Computed values

compound & space group & theory & result \\
\hline
TaNb$_7$AlGaGe$_2$ & P1 & HSE06 & unit cell volume 202.7 Å³; number of formula units Z 1 \\
Sc$_2$SbS$_5$ & P$\bar{1}$ & r2SCAN+rVV10 & unit cell volume 362.1 Å³; number of atoms in the cell 16 \\
TiPtSe4 & P2/m & LDA & unit cell volume 122.8 Å³; number of formula units Z 1 \\
CuV$_2$S$_4$ & Fd$\bar{3}$m & revPBE & unit cell volume (Z = 8) 976.6 Å³ \\
YScPt$_6$ & P4/mmm & r2SCAN & unit cell volume (Z = 1) 131.8 Å³; volume per atom 16.47 Å³ \\
ScFeO3 & P4mm & r2SCAN+rVV10 & unit cell volume 59.57 Å³; number of formula units Z 1 \\
In$_2$AlP$_3$ & P3m1 & GFN1-xTB (tight binding) & unit cell volume 147.7 Å³; number of atoms in the cell 6 \\
CsAlSeI$_2$ & Pnma & PBE & unit cell volume 907.0 Å³; number of atoms in the cell 20; volume per atom 45.35 Å³ \\
SiTeS & P2$_1$/c & r2SCAN+D4 & unit cell volume 343.0 Å³; number of formula units Z 4 \\
Cd$_3$MgS$_2$Te$_2$ & R3m & BEEF-vdW & unit cell volume (hexagonal axes) 743.7 Å³; number of formula units Z 3; volume per atom 30.99 Å³ \\
chalcopyrite ZnSiAs$_2$ & - & PET-OMAD-S+D3(BJ) (machine-learned potential) & unit cell volume 331.7 Å³; number of formula units Z 4; volume per atom 20.73 Å³ \\
NiCu$_5$Al$_4$ & R$\bar{3}$m & r2SCAN & unit cell volume (hexagonal axes) 369.0 Å³; number of formula units Z 3 \\
Al$_3$InGa$_2$Te$_6$ & Cm & PBEsol & unit cell volume (Z = 2) 606.2 Å³ \\
LiSeS$_7$ & Cm & HSE06+D3(BJ) & unit cell volume (Z = 2) 358.0 Å³ \\
IrS$_2$ & Pnma & optB86b-vdW & unit cell volume 404.6 Å³; number of formula units Z 8 \\
Ni2Pt2GeSi & P4mm & r2SCAN & unit cell volume 78.66 Å³; number of atoms in the cell 6; volume per atom 13.11 Å³ \\
K$_2$PtAs & Cmcm & r2SCAN & unit cell volume (16 atoms) 436.0 Å³ \\
Sc3Si & Cmcm & PBE & unit cell volume (Z = 4) 349.1 Å³; volume per atom 21.82 Å³ \\
Ta4SiC2As & P-6m2 & PBEsol & unit cell volume 109.9 Å³; number of formula units Z 1 \\
Y$_2$Sc$_3$Rh$_2$ & C2/m & r2SCAN & unit cell volume (14 atoms) 322.1 Å³; volume per atom 23.01 Å³ \\
Be$_2$Zn$_3$S$_3$Se$_2$ & R3m & r2SCAN & unit cell volume (hexagonal axes) 560.2 Å³; number of formula units Z 3; volume per atom 18.67 Å³ \\
rhombohedral Sb2Te3 & R-3m & optB88-vdW & unit cell volume (hexagonal axes) 510.6 Å³; number of atoms in the cell 15 \\
CaMoO$_3$ & Imma & PBEsol & unit cell volume 233.2 Å³; number of formula units Z 4 \\
antifluorite Na$_2$O & - & optB88-vdW & unit cell volume 169.1 Å³; number of atoms in the cell 12 \\